DFT results

At the r2SCAN level, Ce2PuS6 (space group Immm, #71) shows a magnitude of the Pu spin magnetic moment with spin-orbit coupling of 3.91 μ_B.
At the HSE06 level, a W atom occupying an In lattice site neighboring a N atom occupying an O lattice site in InGaZnO4 (space group P2/m, #10) (an ordered alloy) (remark: shallow levels aren't counted) shows a min. stable charge state of 1 e.
At the r2SCAN level, Ba2Ca(HPO4)2(H2PO4)2 (space group P21/c, #14) shows a C11 of 96.8 GPa, a C12 of 36.6 GPa, a C13 of 54.6 GPa, a C22 of 64.2 GPa, a C23 of 44.9 GPa and a C33 of 108 GPa.
According to r2SCAN+rVV10, Ba3Sn2O7 (space group Cmmm) has an electron m* (∥ a) of 0.32 mₑ, an electron effective mass along the c axis of 0.34 mₑ and an electron effective mass m_e* along the b direction of 0.38 mₑ.
According to r2SCAN, Hf3Ti2Zn (space group Cmmm, #65) has a formation energy of -0.02 eV per atom.
According to PBEsol+DMFT, TiZn2Si (space group P4/mmm, #123) (-2% biaxial strain in the (001) plane) has a largest long-lived d-shell local moment in the paramagnetic state of 0.123 μ_B, a maximum instantaneous local moment of a d shell of 1.691 μ_B and a quasiparticle mass renormalization of 1.131.
At the r2SCAN level, BaAg(CO3)2 (space group C2/c, #15) shows an elastic shear modulus of 21.4 GPa, a Young's modulus (Y) of 57.0 GPa, a ν of 0.33, a calculated density of 4.69 g/cm3, a bulk modulus −V(∂P/∂V) of 51.2 GPa and a universal anisotropy index A^U of 0.90.
According to optB86b-vdW, TiFePd2 (space group I4/mmm, #139) has a formation energy of -0.41 eV per atom.
At the r2SCAN level, Al7BN8 (space group Cm, #8) (remark: signs depend on the cell's orientation) shows an e31 coefficient of 0.04 C/m², an e32 coefficient of 0.41 C/m², an e33 coefficient of -0.36 C/m² and an e35 coefficient of 0.09 C/m².
At the r2SCAN level, Sr2Ir (space group Fm-3m) shows a DOS at E_F with SOC of 1.07 per eV per atom.
At the r2SCAN level, BaZnO2 (space group Pnma) shows a Zn–O nearest-neighbor distance of 1.87 Å and a Ba–O nearest-neighbor distance of 2.67 Å.
According to r2SCAN, Sc2ZrPtO (space group P4/mmm, #123) has a real part of the dielectric constant at a wavelength of 633 nm of 1.4 and an imaginary part of the dielectric constant at a wavelength of 633 nm of 15.
According to r2SCAN, Sr2NpPuO6 (space group P21/c, #14) has a Np local moment of 2.56 μ_B and a Pu local moment of 3.62 μ_B.
According to r2SCAN, LiClO4 (space group Pnma, #62) has a K_0 of 30 GPa.
According to r2SCAN+rVV10, SrCe2Se4 (space group I-42d, #122) has a formation energy of -2.28 eV per atom.
At the r2SCAN level, MnCoGa2 (space group I4/mmm, #139) shows a per-atom electron population of the occupied Mn(3d) states of 5.7, a normalized first moment of the occupied Mn 3d projected density of states about E_F of -3.07 eV, a per-atom electron population of the occupied Co(3d) states of 7.9, a normalized first moment of the occupied Co 3d projected density of states about E_F of -2.09 eV, a per-atom electron population of the occupied Ga(4s) states of 1.1 and a normalized first moment of the occupied Ga 4s projected density of states about E_F of -7.69 eV.